Calculations on SrCdHf2O6 in P4_2/nmc with DFT-r2SCAN yield a cell volume of 521.2 Å³ and a number of formula units Z of 4. Calculations on Sc4CP2 in I4/mmm with HSEsol yield a unit cell volume of 241.6 Å³ and a number of formula units Z of 2. Calculations on TaTiSi in F-43m with DFT-PBEsol yield a unit cell volume (12 atoms) of 225.0 Å³. With MACE-MPA-0 (machine-learned potential), we obtain for Ba2SnPbO6 in C2/m a volume of the unit cell (20 atoms) of 310.4 Å³ and a volume per atom of 15.52 Å³. Calculations on Pb5Ge2Si5 in P3m1 with MACE-MPA-0 (machine-learned potential) yield a cell volume V of 333.4 Å³, a number of formula units Z of 1 and a volume per atom of 27.78 Å³. With DFT-r2SCAN, we obtain for CdGaAlTe4 in I-4 a unit-cell volume (Z = 2) of 460.3 Å³. Calculations on W2RuCo5 in Amm2 with DFT-PBEsol yield a volume of the conventional unit cell of 186.3 Å³, a number of atoms in the cell of 16 and a volume per atom of 11.64 Å³. With DFT-PBEsol, we obtain for TaSiGe2 in R3m a unit cell volume (hexagonal axes) of 270.7 Å³ and a number of formula units Z of 3. With r²SCAN+SOC, we obtain for Ru4RhAl5 in P4/m a unit cell volume (Z = 1) of 132.4 Å³. Calculations on In3BP4 in P-4m2 with PET-OMAD-S (machine-learned potential) yield a volume of the unit cell (Z = 1) of 170.6 Å³. Calculations on Na3Li2IrO6 in C2/m with DFT-r2SCAN yield a volume of the unit cell of 248.4 Å³, a number of atoms in the cell of 24 and a volume per atom of 10.35 Å³. With DFT-PBE, we obtain for Y4Sc2InGaN8 in Pm a cell volume V of 209.7 Å³, a number of atoms in the cell of 16 and a volume per atom of 13.11 Å³.